Crystal, Symmetry, Case, Theory, Result
Cu2ScInO4, R-3m, temperature: 300, "self-consistent phonons (a learned potential corrected by r2SCAN, on DFT's structure as the potential relaxed it when warm)", "vibrational contribution to the free energy at room temperature by SCPH with an interatomic potential corrected to the r2SCAN level 25.7 meV atom⁻¹; lattice vibrational entropy at room temperature (SCPH, ML force field corrected to r2SCAN) 182.4 J/(mol K); temperature above which the structure is dynamically stable by SCPH with a machine-learning potential corrected to r2SCAN 0.0 K"
PrOBr, P4/nmm, temperature: 300, "self-consistent phonons (a learned potential corrected by r2SCAN+rVV10, on DFT's structure as the potential relaxed it when warm)", "vibrational contribution to the free energy at room temperature by SCPH with an interatomic potential corrected to the r2SCAN level -9.1 meV atom⁻¹; lattice vibrational entropy at room temperature (SCPH, ML force field corrected to r2SCAN) 92.7 J/(mol K); temperature above which the structure is dynamically stable by SCPH with a machine-learning potential corrected to r2SCAN 0.0 K; anharmonicity measure σ^A at room temperature without zero-point motion (SCPH, r2SCAN-corrected potential) 0.18"
CuScTe2, No. 156, temperature: 300, "self-consistent phonons (a learned potential corrected by r2SCAN, on DFT's structure as the potential relaxed it when warm)", "vibrational contribution to the free energy at room temperature by SCPH with an interatomic potential corrected to the r2SCAN level -46.3 meV atom⁻¹; lattice vibrational entropy at room temperature (SCPH, ML force field corrected to r2SCAN) 162.8 J/(mol K); temperature above which the structure is dynamically stable by SCPH with a machine-learning potential corrected to r2SCAN 0.0 K; anharmonicity measure σ^A at room temperature without zero-point motion (SCPH, r2SCAN-corrected potential) 0.30"
SrZnPF, No. 129, temperature: 300, "self-consistent phonons (a learned potential corrected by r2SCAN, on DFT's structure as the potential relaxed it when warm)", "vibrational contribution to the free energy at room temperature by SCPH with an interatomic potential corrected to the r2SCAN level -11.2 meV atom⁻¹; lattice vibrational entropy at room temperature (SCPH, ML force field corrected to r2SCAN) 122.0 J/(mol K); temperature above which the structure is dynamically stable by SCPH with a machine-learning potential corrected to r2SCAN 0.0 K"